First-principles data

Fe5Co6Zn (space group Immm) was studied in r²SCAN, where its volume dependence of the magnetic moment, ∂ln m/∂ln V equals 0.29 and its K equals 207 GPa.

Within r²SCAN, Heusler Rh2MnGe (space group Fm-3m) is found to have a volume dependence of the magnetic moment, ∂ln m/∂ln V of 0.18 and a K of 208 GPa.

Within r²SCAN, Zr2Mn2Sn (space group Cmmm) is found to have a volume dependence of the magnetic moment, ∂ln m/∂ln V of 0.98 and a K of 90.1 GPa.

Within r²SCAN, ordered V3Sn0.5Ge0.5 (space group Pm-3) is found to have a volume dependence of the magnetic moment, ∂ln m/∂ln V of 7.52 and a K of 166 GPa.

Y4MgAl2 (space group R-3m) was studied in r²SCAN, where its volume dependence of the magnetic moment, ∂ln m/∂ln V equals -0.10 and its K equals 50.8 GPa.

AlCr3VTe8 (space group R3m) was studied in r²SCAN+rVV10, where its volume dependence of the magnetic moment, ∂ln m/∂ln V equals 0.56 and its K equals 45.9 GPa.

Co8Sn (space group I4/mmm) was studied in r²SCAN, where its volume dependence of the magnetic moment, ∂ln m/∂ln V equals 0.42 and its K equals 181 GPa.

Within r²SCAN, gamma-brass Co2Zn11 is found to have a volume dependence of the magnetic moment, ∂ln m/∂ln V of 3.08 and a K of 112 GPa.

Ni5GaB (space group P4/mmm) was studied in r²SCAN, where its volume dependence of the magnetic moment, ∂ln m/∂ln V equals 1.30 and its K equals 218 GPa.

Within r²SCAN, SmCr2Si2 (space group I4/mmm) (remark: 4f moments left out) is found to have a volume dependence of the magnetic moment, ∂ln m/∂ln V of 0.95 and a K of 99.0 GPa.

Within r²SCAN, MnRu2Ir5 (space group I4/mmm) is found to have a volume dependence of the magnetic moment, ∂ln m/∂ln V of 1.39 and a K of 316 GPa.

Within r²SCAN, Sc3FeAl3Sn2 (space group P-62m) is found to have a volume dependence of the magnetic moment, ∂ln m/∂ln V of 2.45 and a K of 84.2 GPa.